## C₈H₇BrO₂Ru [P1̄, no. 2]
vdW-DF2 results
unit cell volume (Z = 2): 476.1 Å³
volume per atom: 12.53 Å³

## K₂SbBr₆ [P2₁/c, no. 14]
DFT-r2SCAN results
unit cell volume: 610.6 Å³
number of atoms in the cell: 18

## Sc₄InN₅ [R3̄m, no. 166]
SevenNet-0 (machine-learned potential) results
unit cell volume (hexagonal axes): 351.8 Å³
number of formula units Z: 3
volume per atom: 11.73 Å³

## BaAuInGe2 [I4mm]
DFT-r2SCAN results
conventional cell volume: 246.7 Å³
number of formula units Z: 2

## Mn₄GaSiC₂ [P6̄m2, no. 187]
DFT-r2SCAN results
volume of the conventional unit cell: 86.80 Å³
number of atoms in the cell: 8

## Mg3Hf2TiIr3Ga3 [Imm2]
PET-OMAD-S (machine-learned potential) results
cell volume V (24 atoms): 376.8 Å³
volume per atom: 15.70 Å³

## Mn2Fe4CoPd5 [Pmm2]
DFT-r2SCAN results
remark: not the ground state
unit-cell volume: 165.7 Å³
number of formula units Z: 1
volume per atom: 13.81 Å³

## B₂AsP [P4̄m2, no. 115]
r²SCAN+D3(BJ) results
volume of the unit cell: 49.98 Å³
number of atoms in the cell: 4